Calculated properties

With r2SCAN, we obtain for monoclinic Y2HfTaN4 (space group P2/m) a shear elastic modulus of 162 GPa, a Young's modulus of 395 GPa, a Poisson ratio (ν) of 0.22, a crystallographic density Dx of 9.85 g/cc, a bulk modulus (K) of 237 GPa and a universal elastic anisotropy index of 0.16. With r2SCAN, we obtain for monoclinic NiRh5In6 (space group P2/m) a shear elastic modulus of 60.3 GPa, a Young's modulus of 161 GPa, a Poisson ratio (ν) of 0.34, a crystallographic density Dx of 10.7 g/cc, a bulk modulus (K) of 164 GPa and a universal elastic anisotropy index of 1.1. With r2SCAN, we obtain for rhombohedral Nb2CSe2 (space group R-3m) a shear elastic modulus of 38 GPa and a Young's modulus of 93 GPa. With r2SCAN, we obtain for monoclinic Ni8As2P (space group C2/m) a shear elastic modulus of 49.9 GPa, a Young's modulus of 138 GPa, a Poisson ratio (ν) of 0.38, a crystallographic density Dx of 8.64 g/cc, a bulk modulus (K) of 191 GPa and a universal elastic anisotropy index of 1.1.